Calculations on Ruddlesden-Popper Ba₂ZrS₄ with BLYP yield a unit cell volume of 413.8 Å³ and a number of atoms in the cell of 14.
Calculations on Ta₂O₅ (space group C2/m) with GGA-PBEsol yield a unit cell volume of 250.8 Å³ and a number of formula units Z of 2.
With PET-OMat-S (machine-learned potential), we obtain for MgPbSSe (space group R3m) a unit cell volume (hexagonal axes, Z = 3) of 285.9 Å³.
Calculations on CaSm2BeO5 (space group Pmc21) with HSE06 yield a unit cell volume (Z = 4) of 423.7 Å³.
Calculations on LiAs (space group P2₁/c) with r2SCAN+rVV10 yield a unit cell volume of 284.8 Å³ and a number of formula units Z of 8.
With HSE06, we obtain for Ni₂AgCu₅ (space group Pmm2) a unit cell volume (8 atoms) of 98.12 Å³ and a volume per atom of 12.26 Å³.
With GGA-PBEsol, we obtain for NaMgAs (space group P-6m2) a unit cell volume of 76.71 Å³ and a number of atoms in the cell of 3.
Calculations on ErCoCuB2 (space group I-4m2) with MACE-MPA-0 (machine-learned potential) yield a unit cell volume (10 atoms) of 112.3 Å³ and a volume per atom of 11.23 Å³.
With PET-OMat-S (machine-learned potential), we obtain for Hf₂Cr₃Pt (space group R-3m) a unit cell volume (hexagonal axes) of 277.1 Å³ and a number of atoms in the cell of 18.
With GGA-PBEsol, we obtain for Ba₃AuAg₃ (space group C2/m) a unit cell volume of 882.7 Å³ and a number of formula units Z of 4.
With r²SCAN, we obtain for CdHg2ZnTe4 (space group R3m) a unit cell volume (hexagonal axes) of 650.3 Å³ and a number of formula units Z of 3.
With r²SCAN, we obtain for Cs₂Zr(AsO₄)₂ (space group P-3) a unit cell volume of 258.7 Å³ and a number of atoms in the cell of 13.
Calculations on Cu₂ZnTiS₄ (space group I-4) with HSE06 yield a unit cell volume of 307.9 Å³ and a number of atoms in the cell of 16.
Calculations on Co₃RuPtNi₃ (space group Fmmm) with GGA-PBEsol yield a unit cell volume of 731.6 Å³ and a number of formula units Z of 8.
With GGA-PBEsol, we obtain for WMoO₆ (space group P4cc) a unit cell volume of 215.5 Å³, a number of formula units Z of 2 and a volume per atom of 13.47 Å³.
Calculations on graphite (C) (space group P63/mmc) with r2SCAN+rVV10 yield a unit cell volume (4 atoms) of 34.84 Å³.
With r²SCAN, we obtain for KNa₂Zn₃Sb₃ (space group P-6m2) a unit cell volume (Z = 1) of 249.0 Å³.
With GGA-PBE, we obtain for LiAlO2 (space group R-3m) a unit cell volume (hexagonal axes) of 120.2 Å³ and a number of formula units Z of 3.
With GGA-PBEsol, we obtain for L12 YPt₃ a unit cell volume of 67.05 Å³ and a number of formula units Z of 1.
Calculations on Fe₂CoMn (space group P4/mmm) with MEAM (force field) yield a unit cell volume of 47.15 Å³, a number of formula units Z of 1 and a volume per atom of 11.79 Å³.
Calculations on Mg₅InAl (space group P4/mmm) with SCAN+rVV10 yield a unit cell volume (7 atoms) of 159.6 Å³.
With rev-vdW-DF2, we obtain for IrO2 (space group R-3m) a unit cell volume (hexagonal axes, Z = 3) of 107.9 Å³ and a volume per atom of 11.98 Å³.
Calculations on Sb₂Te₅ (space group Fdd2) with r²SCAN yield a unit cell volume (56 atoms) of 2428 Å³ and a volume per atom of 43.36 Å³.
With MACE-MPA-0 (machine-learned potential), we obtain for SrZnOsO4 (space group I4mm) a unit cell volume of 186.8 Å³, a number of formula units Z of 2 and a volume per atom of 13.34 Å³.